When AgSnAsS4 [Imma] is calculated with r2SCAN, the elastic constant (C44) is 32.0 GPa, the elastic constant (C55) is 23.9 GPa and the elastic constant (C66) is 13.4 GPa.

When alpha-SrSiO₃ is calculated with r2SCAN, the electronic permittivity is 2.63, the ionic permittivity is 4.55, the refractive index is 1.62, the birefringence is 0.036, the reflectance below the gap is 0.056 and the electronic polarisability is 6.27 Å³ per formula unit. As measured, SrSiO3 (C2/c) has a refractive index of 1.637 (at 589 nm, greatest principal value).

We ran HSE06+SOC on the SiSn (9.375% Sn)/SiGe (43.75% Ge) heterojunction, coherently strained to (001)-oriented Si₀.₇₅Ge₀.₂₅ and found that its electron barrier from the first layer into the second is 0.181 eV, its hole barrier from the first layer into the second is -0.0632 eV, its calculated first layer's gap is 0.818 eV and its calculated second layer's gap is 0.936 eV.

When a Ba vacancy (VBa) in Ba₂MgBi₂ [Cmc2₁, No. 36] (4a (0, 0.03, 0), allowed μ_i giving the lowest defect ΔH_f) is calculated with r²SCAN+rVV10 with HSE06 band edges (remark: further charges may be stable), the formation energy with Fermi level in mid gap is 1.68 eV.

We ran r²SCAN+U on Ca₃FeScSi₃O₁₂ [Ia-3, No. 206] and found that its mean Bader charge (Ca) is 1.62 e, its mean Bader charge (Fe) is 2.00 e, its mean Bader charge (Sc) is 2.14 e, its mean Bader charge (Si) is 3.30 e and its mean Bader charge (O) is -1.57 e.

We ran r2SCAN on SrPd₇Sb₂P₂ [C2/m, No. 12] and found that its field gradient Vzz (Sr) is 5.65 ×10²¹ V/m², its field gradient's asymmetry (Sr) is 0.26, its quadrupole coupling size (Sr) is 41.7 MHz, its highest NQR line (Sr) is 6.91 MHz, its field gradient Vzz (Sb) is -10.4 ×10²¹ V/m² and its field gradient's asymmetry (Sb) is 0.72.

When Cd₂GaAsS₂ [Pmn2₁, No. 31] (bands: hse06, direction: fastest, kelvin: 300, field: 100, length: 50) is calculated with ensemble Monte Carlo (on r²SCAN's valleys corrected by HSE06), the maximum drift velocity of electrons is 2.08 10⁷ cm/s, the field at which electrons reach 90% of their maximum velocity is 20 kV/cm, the field at the electrons' peak velocity is 28 kV/cm, the fall of the electrons' velocity between the field of its maximum and twice that field is 31 %, the drift velocity of electrons at 100 kV/cm is 0.99 10⁷ cm/s and the mean energy of electrons at 100 kV/cm is 1.089 eV.

When amorphous Zr0.6Zn0.4O1.6 on 4H-SiC is calculated with r2SCAN (remark: a learned potential made the glass), the insulator density is 5.439 g/cm³ and the insulator's optical permittivity is 4.397.

When Y₂Ru₂Zn [Immm, No. 71] (under +2.4% shear between [010] and [100]) is calculated with PET-MAD-S 1.6 (machine-learned potential), the lowest optical phonon at the zone centre (negative if imaginary) is 86.26 cm⁻¹.

When Sc₅Pd₄Al [P4/mmm, No. 123] is calculated with r2SCAN, the states at the Fermi level per eV per atom of its element (Sc 3d) is 0.72, the states at the Fermi level per eV per atom of its element (Pd 4d) is 0.20 and the states at the Fermi level per eV per atom of its element (Al 3p) is 0.24.

We ran HSEsol on Pd₂GeO₆ [C2/m, No. 12] and found that its mean electron mass is 0.96 m_e.

We ran r²SCAN+rVV10 on MgHgTe2 [Pmn21] and found that its electron density of states mass is 0.12 m_e, its effective density of conduction states at 300 K is 9.8e+17 per cm³, its distance to the next conduction band is 1.25 eV, its hole mass is 0.44 m_e, its hole density of states mass is 1.2 m_e and its effective density of valence states at 300 K is 3.1e+19 per cm³.

When LiMnIrH₆ [F-43m, No. 216] is calculated with HSE06, the calculated least direct gap is 4.19 eV and the calculated band gap with spin-orbit coupling is 3.58 eV.

When Ti₄N₃ [Cmmm, No. 65] is calculated with r2SCAN, the density is 5.13 g/cm³, the energy above competing phases is 12 meV/atom and the states at Fermi level is 0.52 per eV per atom.

We ran r²SCAN+rVV10 on Pm-3m RuAl(110) on Cmc21 BaZnF4(010) and found that its shortest distance across is 1.99 Å and its interface dipole is 1.19 eV.

When Cs₂UF₆ [Immm, No. 71] is calculated with r²SCAN+U, the volume is 21 Å³/atom.